Calculated properties

Formula; Space group; Method; Result
orthorhombic Zr₂RuB₆; Pbam; DFT (r2SCAN); "Zr 4d partial density of states at the Fermi level per eV per Zr atom 0.38; Ru 4d partial density of states at the Fermi level per eV per Ru atom 0.59; B 2p partial density of states at the Fermi level per eV per B atom 0.081"
monoclinic Co₄Sn₅; P2₁/m; DFT (r2SCAN); "Co 3d partial density of states at the Fermi level per eV per Co atom 0.48; Sn 5s partial density of states at the Fermi level per eV per Sn atom 0.022; Sn 5p partial density of states at the Fermi level per eV per Sn atom 0.13"
monoclinic Ag₆Au₂Zn; C2/m; DFT (r2SCAN); "Ag 4d partial density of states at the Fermi level per eV per Ag atom 0.036; Au 5d partial density of states at the Fermi level per eV per Au atom 0.069; Zn 3d partial density of states at the Fermi level per eV per Zn atom 0.005"
tetragonal CaPtCuSi₂; I4̄m2; DFT (r2SCAN); "Ca 3d partial density of states at the Fermi level per eV per Ca atom 0.37; Pt 5d partial density of states at the Fermi level per eV per Pt atom 0.38; Cu 3d partial density of states at the Fermi level per eV per Cu atom 0.16; Si 3p partial density of states at the Fermi level per eV per Si atom 0.43"
orthorhombic CaLaNi₂Ga₄; Amm2; DFT (r2SCAN); "Ca 3d partial density of states at the Fermi level per eV per Ca atom 0.33; La 5d partial density of states at the Fermi level per eV per La atom 0.88; La 4f partial density of states at the Fermi level per eV per La atom 0.069; Ni 3d partial density of states at the Fermi level per eV per Ni atom 0.41; Ga 4s partial density of states at the Fermi level per eV per Ga atom 0.043; Ga 4p partial density of states at the Fermi level per eV per Ga atom 0.40"
Ca2Pt3AgSn4; P-4m2; DFT (r2SCAN); "Ca 3d partial density of states at the Fermi level per eV per Ca atom 0.36; Pt 5d partial density of states at the Fermi level per eV per Pt atom 0.25; Ag 4d partial density of states at the Fermi level per eV per Ag atom 0.080; Sn 5s partial density of states at the Fermi level per eV per Sn atom 0.039; Sn 5p partial density of states at the Fermi level per eV per Sn atom 0.47"
tetragonal VMo₂B₂; P4/mbm; DFT (r2SCAN); "V 3d partial density of states at the Fermi level per eV per V atom 1.20; Mo 4d partial density of states at the Fermi level per eV per Mo atom 0.50; B 2p partial density of states at the Fermi level per eV per B atom 0.088"
orthorhombic Sr₃Ca₂Au; Immm; DFT (r2SCAN); "Sr 4d partial density of states at the Fermi level per eV per Sr atom 0.67; Ca 3d partial density of states at the Fermi level per eV per Ca atom 0.67; Au 5d partial density of states at the Fermi level per eV per Au atom 0.022"
BaMg3Pb2; C2/m; DFT (r2SCAN); "Ba 5d partial density of states at the Fermi level per eV per Ba atom 0.28; Pb 6s partial density of states at the Fermi level per eV per Pb atom 0.031; Pb 6p partial density of states at the Fermi level per eV per Pb atom 0.32"
cubic Ba₂TmReO₆; Fm3̄m; DFT (r2SCAN); "Ba 5d partial density of states at the Fermi level per eV per Ba atom 0.085; Tm 5d partial density of states at the Fermi level per eV per Tm atom 0.047; Re 5d partial density of states at the Fermi level per eV per Re atom 2.26; O 2p partial density of states at the Fermi level per eV per O atom 0.23"
monoclinic Mg₂Ag₂Al; C2/c; DFT (r2SCAN); "Ag 4d partial density of states at the Fermi level per eV per Ag atom 0.036; Al 3p partial density of states at the Fermi level per eV per Al atom 0.54"
tetragonal LaInGe₂; P4₂mc; DFT (r2SCAN); "La 5d partial density of states at the Fermi level per eV per La atom 0.27; La 4f partial density of states at the Fermi level per eV per La atom 0.069; In 5s partial density of states at the Fermi level per eV per In atom 0.038; In 5p partial density of states at the Fermi level per eV per In atom 0.11; Ge 4s partial density of states at the Fermi level per eV per Ge atom 0.029; Ge 4p partial density of states at the Fermi level per eV per Ge atom 0.18"
YScCu2; P4/mmm; DFT (r2SCAN); "Y 4d partial density of states at the Fermi level per eV per Y atom 0.73; Sc 3d partial density of states at the Fermi level per eV per Sc atom 0.81; Cu 3d partial density of states at the Fermi level per eV per Cu atom 0.090"
Ca2Au2Sn; C2/c; DFT (r2SCAN); "Ca 3d partial density of states at the Fermi level per eV per Ca atom 0.27; Au 5d partial density of states at the Fermi level per eV per Au atom 0.046; Sn 5s partial density of states at the Fermi level per eV per Sn atom 0.039; Sn 5p partial density of states at the Fermi level per eV per Sn atom 0.20"
tetragonal La₆Co₁₃Bi; I4/mcm; DFT (r2SCAN); "La 5d partial density of states at the Fermi level per eV per La atom 0.48; La 4f partial density of states at the Fermi level per eV per La atom 0.056; Co 3d partial density of states at the Fermi level per eV per Co atom 0.71; Bi 6s partial density of states at the Fermi level per eV per Bi atom 0.013; Bi 6p partial density of states at the Fermi level per eV per Bi atom 0.12"
cubic Mn₃AlC; Pm3̄m; DFT (r2SCAN); "Mn 3d partial density of states at the Fermi level per eV per Mn atom 0.65; Al 3p partial density of states at the Fermi level per eV per Al atom 0.18; C 2p partial density of states at the Fermi level per eV per C atom 0.17"
monoclinic NiHf₄S₈; C2/m; DFT (r2SCAN); "Ni 3d partial density of states at the Fermi level per eV per Ni atom 0.99; Hf 5d partial density of states at the Fermi level per eV per Hf atom 0.39; S 3p partial density of states at the Fermi level per eV per S atom 0.066"
monoclinic Y₂Pt₂Ga₃; C2/m; DFT (r2SCAN); "Y 4d partial density of states at the Fermi level per eV per Y atom 0.84; Pt 5d partial density of states at the Fermi level per eV per Pt atom 0.26; Ga 4s partial density of states at the Fermi level per eV per Ga atom 0.042; Ga 4p partial density of states at the Fermi level per eV per Ga atom 0.42"
tetragonal TiNb₁₄V; P4/mmm; DFT (r2SCAN); "Ti 3d partial density of states at the Fermi level per eV per Ti atom 2.01; Nb 4d partial density of states at the Fermi level per eV per Nb atom 1.06; V 3d partial density of states at the Fermi level per eV per V atom 0.80"
orthorhombic LaCe₂Pd₄Ge₂Si₂; Immm; DFT (r2SCAN); "Ge 4p partial density of states at the Fermi level per eV per Ge atom 0.47; Si 3p partial density of states at the Fermi level per eV per Si atom 0.53"
cubic Mn₂TiSn; Fm3̄m; DFT (r2SCAN); "Mn 3d partial density of states at the Fermi level per eV per Mn atom 0.66; Ti 3d partial density of states at the Fermi level per eV per Ti atom 0.55; Sn 5s partial density of states at the Fermi level per eV per Sn atom 0.018; Sn 5p partial density of states at the Fermi level per eV per Sn atom 0.27"
tetragonal CaIrGa₅; P4/mmm; DFT (r2SCAN); "Ca 3d partial density of states at the Fermi level per eV per Ca atom 0.27; Ir 5d partial density of states at the Fermi level per eV per Ir atom 0.31; Ga 4s partial density of states at the Fermi level per eV per Ga atom 0.039; Ga 4p partial density of states at the Fermi level per eV per Ga atom 0.23"
trigonal Sr₆Rh₂Ag; P3̄1m; DFT (r2SCAN); "Sr 4d partial density of states at the Fermi level per eV per Sr atom 0.55; Rh 4d partial density of states at the Fermi level per eV per Rh atom 0.16; Ag 4d partial density of states at the Fermi level per eV per Ag atom 0.013"
LaCoNiGe2; I-4m2; DFT (r2SCAN); "La 5d partial density of states at the Fermi level per eV per La atom 0.54; La 4f partial density of states at the Fermi level per eV per La atom 0.075; Co 3d partial density of states at the Fermi level per eV per Co atom 0.55; Ni 3d partial density of states at the Fermi level per eV per Ni atom 0.37; Ge 4s partial density of states at the Fermi level per eV per Ge atom 0.032; Ge 4p partial density of states at the Fermi level per eV per Ge atom 0.23"
tetragonal Zr₅Ge₂As; I4/mcm; DFT (r2SCAN); "Zr 4d partial density of states at the Fermi level per eV per Zr atom 0.93; Ge 4s partial density of states at the Fermi level per eV per Ge atom 0.014; Ge 4p partial density of states at the Fermi level per eV per Ge atom 0.17; As 4s partial density of states at the Fermi level per eV per As atom 0.019; As 4p partial density of states at the Fermi level per eV per As atom 0.059"
rhombohedral SrNi₂Pt; R3̄m; DFT (r2SCAN); "Sr 4d partial density of states at the Fermi level per eV per Sr atom 0.11; Ni 3d partial density of states at the Fermi level per eV per Ni atom 0.79; Pt 5d partial density of states at the Fermi level per eV per Pt atom 0.57"
monoclinic Rb₂InSb₂; C2/m; r2SCAN+rVV10; "In 5s partial density of states at the Fermi level per eV per In atom 0.11; In 5p partial density of states at the Fermi level per eV per In atom 0.15; Sb 5s partial density of states at the Fermi level per eV per Sb atom 0.017; Sb 5p partial density of states at the Fermi level per eV per Sb atom 0.50"
monoclinic BaLa₅S₆; C2/m; r2SCAN+rVV10; "Ba 5d partial density of states at the Fermi level per eV per Ba atom 0.44; La 5d partial density of states at the Fermi level per eV per La atom 0.76; La 4f partial density of states at the Fermi level per eV per La atom 0.17; S 3p partial density of states at the Fermi level per eV per S atom 0.055"
monoclinic NbIrSi; P2₁/m; DFT (r2SCAN); "Nb 4d partial density of states at the Fermi level per eV per Nb atom 0.71; Ir 5d partial density of states at the Fermi level per eV per Ir atom 0.32; Si 3p partial density of states at the Fermi level per eV per Si atom 0.076"
monoclinic Ba₆Sb₂I₃Cl; C2/m; r2SCAN+rVV10; "Ba 5d partial density of states at the Fermi level per eV per Ba atom 0.68; Sb 5s partial density of states at the Fermi level per eV per Sb atom 0.002; Sb 5p partial density of states at the Fermi level per eV per Sb atom 0.068; I 5p partial density of states at the Fermi level per eV per I atom 0.031; Cl 3p partial density of states at the Fermi level per eV per Cl atom 0.023"
MgHf2Co2; P4/mbm; DFT (r2SCAN); "Hf 5d partial density of states at the Fermi level per eV per Hf atom 0.94; Co 3d partial density of states at the Fermi level per eV per Co atom 0.75"
monoclinic Ho₃Cu₄Sn₄; C2/m; DFT (r2SCAN); "Ho 5d partial density of states at the Fermi level per eV per Ho atom 0.35; Cu 3d partial density of states at the Fermi level per eV per Cu atom 0.065; Sn 5s partial density of states at the Fermi level per eV per Sn atom 0.011; Sn 5p partial density of states at the Fermi level per eV per Sn atom 0.17"